{"formula": "cubic Os₃Sn₇", "sg": "No. 229", "case": "189Os Mössbauer resonance", "xc": "DFT-r2SCAN", "δ(Os) relative to the ¹⁸⁹Ir source [mm/s]": 0.90}
{"formula": "cubic NOs₂Zr₄", "sg": "No. 227", "case": "189Os Mössbauer resonance", "xc": "DFT-r2SCAN", "δ(Os) relative to the ¹⁸⁹Ir source [mm/s]": -1.38}
{"formula": "Rb2OsBr4Cl2", "sg": "C2/m", "case": "189Os Mössbauer spectrum", "xc": "r²SCAN+rVV10", "δ(Os) relative to the ¹⁸⁹Ir source [mm/s]": 1.02}
{"formula": "monoclinic Br₃La₆NiOs₂", "sg": "No. 12", "case": "189Os Mössbauer resonance", "xc": "r²SCAN+rVV10", "δ(Os) relative to the ¹⁸⁹Ir source [mm/s]": -3.32}